compound  space group  method  result
InSn  Cmme  r2SCAN meta-GGA  unit cell volume 215.9 Å³; number of atoms in the cell 8
AlN  Fm-3m  GGA-PBE  volume of the conventional unit cell 67.17 Å³; number of formula units Z 4
La14Co3Pt6  P3m1  r2SCAN meta-GGA  cell volume (23 atoms) 638.7 Å³
ordered Mg0.5Zn1.5Pd  P6/mmm, No. 191  r2SCAN meta-GGA  unit cell volume (6 atoms) 95.83 Å³